First-principles data

compound, functional, remark, result
Cu₅Sn₄:Co (3 Co_Cu per 15 Cu sites), r2SCAN, -, relative formation volume -8.16 %; ΔfH -0.0365 eV/atom; reaction energy for formation from competing phases 0.0095 eV/atom
AuAl:Pd (5 Pd_Au per 12 Au sites), r2SCAN, -, relative formation volume 1.26 %; ΔfH -0.584 eV/atom; reaction energy for formation from competing phases 0.041 eV/atom
Au2Pb with Fe on 6 of 16 Au sites and Ga on 2 of 8 Pb sites, r2SCAN, it fails the test of stability, relative formation volume -1.45 %; ΔfH 0.0857 eV/atom; reaction energy for formation from competing phases 0.17 eV/atom
Fe₃Sn₂ with 2 of 12 Fe atoms replaced by Ni and 2 of 8 Sn atoms by Al, r2SCAN, it fails the test of stability, relative formation volume -6.19 %; ΔfH -0.0556 eV/atom; reaction energy for formation from competing phases 0.0797 eV/atom
Au₇In₃:Ga (5 Ga_In per 18 In sites), r2SCAN, it fails the test of stability, relative formation volume -3.91 %; ΔfH -0.149 eV/atom; reaction energy for formation from competing phases 0.0101 eV/atom
CuGa2 with Au on 1 of 7 Cu sites and Al on 7 of 14 Ga sites, r2SCAN, it fails the test of stability, relative formation volume -1.50 %; ΔfH -0.116 eV/atom; reaction energy for formation from competing phases 0.078 eV/atom
AgAl:Ga (5 Ga_Al per 10 Al sites), r2SCAN, -, relative formation volume -3.80 %; ΔfH 0.00428 eV/atom; reaction energy for formation from competing phases 0.021 eV/atom
Au₁₀In₃:Pb (2 Pb_In per 6 In sites), r2SCAN, -, relative formation volume -3.93 %; ΔfH -0.0841 eV/atom; reaction energy for formation from competing phases 0.0180 eV/atom
Ni₅Al₃ with 3 of 15 Ni atoms replaced by Pd and 4 of 9 Al atoms by In, r2SCAN, it fails the test of stability, relative formation volume -11.33 %; ΔfH -0.3889 eV/atom; reaction energy for formation from competing phases 0.1103 eV/atom
PdBi:Co (3 Co_Pd per 10 Pd sites), r2SCAN, it fails the test of stability, relative formation volume -13.1 %; ΔfH -0.113 eV/atom; reaction energy for formation from competing phases 0.101 eV/atom
AuPb3, r2SCAN, -, relative formation volume -0.93 %; ΔfH -24.24 kJ/mol; reaction energy for formation from competing phases -0.60 kJ/mol; Young's modulus E 31.900 GPa; bulk modulus B 53.4 GPa; shear modulus (μ) 11.4 GPa
pure FeAl₆, r2SCAN, -, relative formation volume -4.32 %; ΔfH -86.8 kJ/mol; reaction energy for formation from competing phases -8.4 kJ/mol; Young's modulus E 169 GPa; bulk modulus B 118 GPa; shear modulus (μ) 67 GPa
Cu₆Sn₅ with 6 of 12 Cu atoms replaced by Ag and 5 of 10 Sn atoms by Zn, r2SCAN, it fails the test of stability, relative formation volume 1.29 %; ΔfH 0.0316 eV/atom; reaction energy for formation from competing phases 0.096 eV/atom
AuGa2, r2SCAN, -, relative formation volume 1.47 %; ΔfH -65.1 kJ/mol; reaction energy for formation from competing phases -23.1 kJ/mol; Young's modulus E 52.1 GPa; bulk modulus B 87 GPa; shear modulus (μ) 19 GPa
Ni₃Sn₂:Cu (1 Cu_Ni per 12 Ni sites), r2SCAN, -, relative formation volume -13.93 %; ΔfH -0.2508 eV/atom; reaction energy for formation from competing phases 0.0031 eV/atom
pure Cu₄Al, r2SCAN, -, relative formation volume -1.20 %; ΔfH -60.0 kJ/mol; reaction energy for formation from competing phases 18.0 kJ/mol; Young's modulus E 146 GPa; bulk modulus B 145 GPa; shear modulus (μ) 55 GPa